Simulation summary

r2SCAN meta-GGA predicts that a CeCuGeH(0001) slab [No. 164] (remark: on the Cu side of (0001), next to Cu) has an E_a(H2(g) dissociative adsorption, r2SCAN) of 0.418 eV and a TS energy for H2 bond scission calculated with the r2SCAN meta-GGA of 0.42 eV.